Calculated properties

HSE06 run on AgCu5 (#123), [110] axis strained uniaxially by -1.5% finished: lowest ω_opt(Γ) (< 0 if imaginary) = 69.01 cm^-1
r2SCAN run on Ga2IrO6 (#136) finished: enthalpy of formation = -1.44 eV/atom
r2SCAN+rVV10 shifted to the HSE06 gap run on AuScSnSe3 (Pnma) finished: theoretical absorption onset energy minus bandgap = 1.06 eV, direct absorption onset at α = 10 μm⁻¹ = 1.62 eV, direct absorption coefficient at 589 nm = 31 per μm, η_max of an ideal 0.5 μm thick solar cell (direct transitions only) = 1.8 %
r2SCAN run on Ba3CeRu2O9 (P63/mmc) finished: principal EFG component Vzz at the Ru site = 18.1 ×10²¹ V/m², Ru quadrupolar asymmetry parameter ηQ = 0.22, Ru NQCC (absolute value) = 201 MHz, highest Ru NQR frequency = 59.7 MHz
r2SCAN run on K2HgSe (#225) finished: V/N = 31.3 Å^3/atom
rSCAN run on Ta2CuAl5 (P4/mmm) finished: electronic density of states near the Fermi level (within about 0.2 eV) = 0.485 states/eV per atom
r2SCAN run on Ti4Ir5Cu (#123) finished: CIELAB lightness = 78, CIELAB a* (+ red, − green) = -1, color parameter b* = -2, C*ab = 2
r2SCAN run on ZrCoBe (#63) finished: V/N = 13.5 Å^3/atom
r2SCAN run on Cs2RbTlF4 (#10) finished: conduction-band effective mass at 13° from [101] = 0.43 m₀, electron effective mass along the b axis = 0.66 m₀, conduction-band effective mass at 14° from [10−1] = 1.4 m₀
r2SCAN run on Ni2Sn2Sb (#11) finished: average Bader charge of Ni = -0.34 e, average Bader charge of Sn = 0.34 e, average Bader charge of Sb = 0.00 e
HSE06 + spin-orbit coupling run on junction between In0.3125Al0.6875As0.0625P0.9375 and In0.5Ga0.5As0.1875P0.8125 grown on AlAs0.75P0.25(001) finished: conduction band offset (In0.5Ga0.5As0.1875P0.8125 relative to In0.3125Al0.6875As0.0625P0.9375) = 0.0447 eV, valence band offset (In0.3125Al0.6875As0.0625P0.9375 relative to In0.5Ga0.5As0.1875P0.8125) = -0.471 eV, theoretical Eg(In0.3125Al0.6875As0.0625P0.9375) = 2.14 eV, theoretical Eg(In0.5Ga0.5As0.1875P0.8125) = 1.71 eV
r2SCAN+rVV10 with HSE06 band edges run on zinc aluminum telluride (#82), tellurium antisite on the aluminum site, 2b site (0, 0, 0.5), under growth conditions most favorable to the defect (remark: further charges may be stable) finished: formation energy with the Fermi level at midgap = 1.53 eV
r2SCAN+SOC run on Nb3Te4 (P63/m) finished: theoretical Eg = 0.00 eV [measured: band gap = 0 eV (Nb3Te4 type, a metal, no gap)]
r2SCAN+rVV10 run on rubidium tetrachloroplatinate (#123) finished: nearest-neighbour bond length d(Pt–Cl) = 2.31 Å, nearest-neighbour bond length d(Rb–Cl) = 3.32 Å
r2SCAN+D3(BJ) run on ordered Sb2Se1.5Te1.5 (#8), 2D sheet, 2-layer (remark: doubtful) finished: E_vac − E_CBM = 4.67 eV
r2SCAN run on YZrF7 (#4) finished: V/N = 15.5 Å^3/atom
r2SCAN run on LiHfZrN3 (#12) (remark: doubtful) finished: directional harmonic mean hole mass ⟨1/mh*⟩⁻¹ = 0.787 m₀
r2SCAN run on Ti3NiIr2GaAl2 (#38) finished: ε2 at 0.5 eV excluding the intraband (Drude) term = 5.5, ε2 at 0.75 eV excluding the intraband (Drude) term = 15, ε2 at 1 eV excluding the intraband (Drude) term = 39, ε2 at 1.25 eV excluding the intraband (Drude) term = 44, ε2 at 1.5 eV excluding the intraband (Drude) term = 37, ε2 at 2 eV excluding the intraband (Drude) term = 26
r2SCAN+rVV10 run on Cs3RbNp2Se6 (C2/m) finished: average Bader charge of Cs = 0.78 e, average Bader charge of Rb = 0.77 e, average Bader charge of Np = 1.92 e, average Bader charge of Se = -1.16 e
LDA run on TiTa2Si2 (#127) finished: theoretical Eg = 0.00 eV
r2SCAN run on hexacelsian (barium aluminosilicate) (#147) finished: conduction-band effective mass = 0.51 m₀
SCAN run on Ag2ZnO4 (I41/a) (remark: doubtful: it includes the strain energy of another functional's geometry) finished: enthalpy of formation = -0.52 eV/atom
Ziman's formula (on r2SCAN's electron-phonon coupling, with PBEsol's spin-orbit correction) run on NaPtIr2O6 (#65), spin-orbit: if heavy finished: d ln ρe-ph/dT at T = 300 K (r2SCAN, SOC-corrected where applicable) = 0.475 % per K
r2SCAN run on Cu2CoSiS4 (Pmn21) finished: Co NQCC (absolute value) = 26.6 MHz, highest Co NQR frequency = 5.64 MHz, principal EFG component Vzz at the Si site = 0.34 ×10²¹ V/m², Si quadrupolar asymmetry parameter ηQ = 0.23